Computed values

With r2SCAN+rVV10, we obtain for monoclinic HgAgSe (space group C2/m, monoclinic) (remark: with spin-orbit coupling) a formation energy ΔE$_{cp}$ relative to the most competing phases of 41 meV/atom.
Calculations on orthorhombic GaSe (space group Pbca, orthorhombic) with vdW-DF-cx yield a formation energy ΔE$_{cp}$ relative to the most competing phases of 84 meV/atom.
Calculations on PdGeSb2S6 (space group C2/m) with r2SCAN+rVV10 yield a formation energy ΔE$_{cp}$ relative to the most competing phases of 60 meV/atom.
With DFT (r2SCAN), we obtain for triclinic RuZnAg$_{2}$O$_{4}$ (space group P-1, triclinic) a formation energy ΔE$_{cp}$ relative to the most competing phases of 16 meV/atom and an atomization energy per atom of 4.01 eV/atom.
Calculations on cubic Mo$_{3}$As (space group Pm-3n, cubic) with DFT (r2SCAN) yield a formation energy ΔE$_{cp}$ relative to the most competing phases of 160 meV/atom and a density of states at the Fermi level of 0.57 per eV per atom.
Calculations on tetragonal Be$_{2}$CuBS$_{4}$ (space group I-4, tetragonal) with hybrid DFT (HSE06) yield a formation energy ΔE$_{cp}$ relative to the most competing phases of 43 meV/atom.
With r2SCAN+rVV10, we obtain for rhombohedral Mo$_{6}$CaTe$_{8}$ (space group R-3, rhombohedral) (remark: with spin-orbit coupling) a formation energy ΔE$_{cp}$ relative to the most competing phases of 33 meV/atom.
Calculations on LiGdGe30Te24Se8 (space group Cm) with r2SCAN+rVV10 yield a formation energy ΔE$_{cp}$ relative to the most competing phases of 72 meV/atom and an atomization energy per atom of 3.42 eV/atom.
With DFT (r2SCAN), we obtain for rhombohedral InBi$_{3}$S$_{6}$ (space group R3m, rhombohedral) (remark: with spin-orbit coupling) a formation energy ΔE$_{cp}$ relative to the most competing phases of 43 meV/atom.